1. Ge1 Mg2 S4 [I-42m]: r2SCAN shifted to the HSE06 gap photon energy hν at the 1 per micron onset of direct absorption 4.43 eV, calculated excess of the optical onset over the energy gap 0.38 eV, photon energy hν at the 10 per micron onset of direct absorption 4.51 eV, direct absorption coefficient at 589 nm 0.00 per μm, ideal PCE at 0.5 μm absorber thickness (direct transitions only) 0.0 %
2. Eu1 F8 Li2 Sc1 [I-4]: r2SCAN shifted to the HSE06 gap photon energy hν at the 1 per micron onset of direct absorption 5.40 eV, calculated excess of the optical onset over the energy gap 0.00 eV, photon energy hν at the 10 per micron onset of direct absorption 6.89 eV, direct absorption coefficient at 589 nm 0.00 per μm, ideal PCE at 0.5 μm absorber thickness (direct transitions only) 0.0 %